First-principles data

Crystal	Symmetry	Functional	Result
GaMgRhZr	F-43m	DFT-r2SCAN	intraband plasma frequency 3.77 eV; r.m.s. Fermi speed 4.07 ×10⁵ m/s; ρ0 × λ 15.2 ×10⁻¹⁶ Ω m²
Co2PtSi2	P4/mbm	DFT-r2SCAN	intraband plasma frequency 3.52 eV; r.m.s. Fermi speed 3.56 ×10⁵ m/s; ρ0 × λ 14.9 ×10⁻¹⁶ Ω m²; smallest principal plasma frequency 2.90 eV; maximum plasma energy ħω_p 4.50 eV; product of resistivity and electron mean free path along the most favourable axis 8.86 ×10⁻¹⁶ Ω m²
Cu5MgPd6	Cmmm	DFT-r2SCAN	intraband plasma frequency 5.37 eV; r.m.s. Fermi speed 7.91 ×10⁵ m/s; ρ0 × λ 14.0 ×10⁻¹⁶ Ω m²; smallest principal plasma frequency 5.33 eV; maximum plasma energy ħω_p 5.41 eV; product of resistivity and electron mean free path along the most favourable axis 13.8 ×10⁻¹⁶ Ω m²
GaNi2	P63/mmc	DFT-r2SCAN	intraband plasma frequency 4.56 eV; r.m.s. Fermi speed 4.90 ×10⁵ m/s; ρ0 × λ 11.8 ×10⁻¹⁶ Ω m²; smallest principal plasma frequency 3.02 eV; maximum plasma energy ħω_p 5.16 eV; product of resistivity and electron mean free path along the most favourable axis 9.35 ×10⁻¹⁶ Ω m²
Pt4Sn4Sr3	I-43m	DFT-r2SCAN	intraband plasma frequency 3.31 eV; r.m.s. Fermi speed 4.34 ×10⁵ m/s; ρ0 × λ 20.4 ×10⁻¹⁶ Ω m²
AlC2GaHf4	P-6m2	DFT-r2SCAN	intraband plasma frequency 4.21 eV; r.m.s. Fermi speed 6.36 ×10⁵ m/s; ρ0 × λ 18.4 ×10⁻¹⁶ Ω m²; smallest principal plasma frequency 2.01 eV; maximum plasma energy ħω_p 4.96 eV; product of resistivity and electron mean free path along the most favourable axis 13.7 ×10⁻¹⁶ Ω m²
Ba2CaGa3Pt4	P-4m2	DFT-r2SCAN	intraband plasma frequency 3.81 eV; r.m.s. Fermi speed 4.99 ×10⁵ m/s; ρ0 × λ 18.5 ×10⁻¹⁶ Ω m²; smallest principal plasma frequency 3.11 eV; maximum plasma energy ħω_p 4.12 eV; product of resistivity and electron mean free path along the most favourable axis 15.9 ×10⁻¹⁶ Ω m²
Tl (thallium)	P63/mmc	DFT-r2SCAN	intraband plasma frequency 7.45 eV; r.m.s. Fermi speed 12.5 ×10⁵ m/s; ρ0 × λ 11.5 ×10⁻¹⁶ Ω m²; smallest principal plasma frequency 6.94 eV; maximum plasma energy ħω_p 8.38 eV; product of resistivity and electron mean free path along the most favourable axis 9.01 ×10⁻¹⁶ Ω m²